Calculated properties

kaliochalcite (Cu2H3KO10S2)
functional: hybrid DFT (HSE06)
magnetic moment: 0.11 μB/atom

orthorhombic AgCuSn2Te4 in #42
functional: r2SCAN+rVV10
states at the Fermi level: 0.21 per eV per atom

orthorhombic Bi2SbTi3 in #63
functional: hybrid DFT (HSE06)
remark: doubtful: it includes the strain energy of another functional's geometry
formation energy: -0.31 eV/atom

triclinic Li8O9Te2 in #2
functional: DFT (r2SCAN)
depth of the self-trapped electron's level: 3.02 eV
electron self-trapping energy: 1.31 eV
depth of the level of an electron self-trapped on Te: 3.02 eV

orthorhombic Co5Fe in #65
functional: PET-OMat-S (machine-learned potential)
volume: 11.0 Å³/atom

Mg8In3 in P-1
functional: DFT (r2SCAN)
mean Bader charge (Mg): 1.31 e
mean Bader charge (In): -3.48 e

CuAu-type BiNa
functional: PBEsol + spin-orbit coupling
superconducting temperature at other mu star (0.10): 0.68 K
superconducting temperature at other mu star (0.16): 0.17 K

BaTeS3 in Pnma
functional: r2SCAN+rVV10
shear modulus: 17.2 GPa
Young's modulus: 43.5 GPa
Poisson ratio: 0.27
density: 4.25 g/cm³
hydrostatic bulk modulus: 30.8 GPa
universal anisotropy index: 0.65

cubic MgPdRhSc in #216
functional: DFT (r2SCAN)
absorption of a small sphere in water (400 to 700 nm): 25 μm²/μm³
absorption of a small sphere in water (700 to 1350 nm): 5.1 μm²/μm³

tetragonal As2BaOZr2 in #123
functional: DFT (r2SCAN)
mean Bader basin volume (Ba): 28.9 Å³
mean Bader basin volume (Zr): 14.1 Å³
mean Bader basin volume (As): 34.2 Å³
mean Bader basin volume (O): 13.1 Å³

tetragonal Br5Pb2Rb in #140
functional: r2SCAN+rVV10
energy above hull: 0.0 meV/atom
cohesive energy: 3.13 eV/atom
density: 5.88 g/cm³
formation energy with spin-orbit coupling: -1.253 eV/atom

1T-hafnium disulfide in #164, (0001) biaxial strain, ε = +0.5%
functional: rev-vdW-DF2
lowest optical phonon at the zone centre (negative if imaginary): 152.1 cm⁻¹

monoclinic CeRb2Te3 in #12
functional: r2SCAN shifted to the HSE06 gap + spin-orbit coupling
refractive index at long wavelengths: 2.60
electronic permittivity: 6.75
refractive index at 589 nm: 2.47
birefringence at long wavelengths: 0.279
birefringence at 589 nm: 0.041
onset of direct absorption at 1 per μm: 1.32 eV

cubic CuMoTi2 in #225
functional: DFT (r2SCAN)
bulk modulus: 166 GPa

tetragonal F12In2Sr3 in #127
functional: DFT (r2SCAN)
electronic permittivity: 2.37
ionic permittivity: 10.4
refractive index: 1.54
birefringence: 0.001
reflectance below the gap: 0.045
electronic polarisability: 17.0 Å³ per formula unit

trigonal Al3Co2 in #164
functional: HISS
lowest optical phonon at the zone centre (negative if imaginary): 223.7 cm⁻¹

tetragonal cadmium indium selenide in #121, calculated at 600 K
functional: r2SCAN+rVV10
frequency below which heat is carried in 100 nm grains (50%): 38 cm-1
frequency below which heat is carried in 100 nm grains (90%): 69 cm-1

FeCo4Ga3 in P4/mmm
functional: DFT (r2SCAN)
formation energy: -0.20 eV/atom

orthorhombic AuNbTiZn in #47
functional: DFT (r2SCAN)
mean Bader charge (Ti): 1.23 e
mean Bader charge (Nb): 0.60 e
mean Bader charge (Au): -1.54 e
mean Bader charge (Zn): -0.29 e

Cs3ErAs2 in Pccm
functional: DFT (r2SCAN)
formation energy: -0.88 eV/atom

rhombohedral Pb4SSe2Te in #160, R3m atomic arrangement with 30% mixed pairs
functional: hybrid DFT (HSE06)
calculated band gap: 0.87 eV

hexagonal BBa3O3Sb in #194, calculated at 300 K
functional: r2SCAN+rVV10
cubic forces at classical thermal displacements percent of harmonic: 16
four phonon percent of heat carrying phonons scattering: 9
tunnelling percent of conductivity: 6

tetragonal F4SrZn in #88, (101)-oriented surface, SrF termination above F
functional: DFT (r2SCAN)
filled surface states above valence top: 0.24 eV
tensile surface stress averaged over directions: 0.5 N/m

cubic Ni2PdSe4 in #227
functional: DFT (r2SCAN)
calculated band gap: 0.00 eV

Ca2IrZn7 in P-4m2
functional: DFT (r2SCAN)
formation energy: -0.28 eV/atom

hexagonal GdRh5 in #191
functional: DFT (r2SCAN)
bulk modulus: 196 GPa

tetragonal GeLa2Ni4Si3 in #115
functional: DFT (r2SCAN)
field gradient Vzz (La): 4.79 ×10²¹ V/m²
field gradient's asymmetry (La): 0.18
quadrupole coupling size (La): 23.9 MHz
highest NQR line (La): 5.09 MHz
field gradient Vzz (Ge): -11.0 ×10²¹ V/m²
field gradient's asymmetry (Ge): 0.00

tetragonal AlAu2Pd5 in #139
functional: DFT (r2SCAN)
absorption of a small sphere in water (400 to 700 nm): 18 μm²/μm³
absorption of a small sphere in water (700 to 1350 nm): 3.7 μm²/μm³

rhombohedral AlIn4N5 in #160
functional: PET-OMat-S (machine-learned potential)
volume: 15.0 Å³/atom

monoclinic Ag2Br6Cs2Pb in #12
functional: r2SCAN+rVV10
electron effective mass: 0.39 m_e

monoclinic Cd2HgTe3 in #9
functional: HSE06 + spin-orbit coupling
undoped Seebeck coefficient with scattering by density of states (600 K): -590 μV/K
undoped Seebeck coefficient with scattering by density of states (900 K): -388 μV/K

tetragonal Cl5FRb2Tc in #107
functional: r2SCAN+rVV10
nearest neighbours (Tc–F): 1.94 Å
nearest neighbours (Tc–Cl): 2.35 Å
nearest neighbours (Rb–Cl): 3.44 Å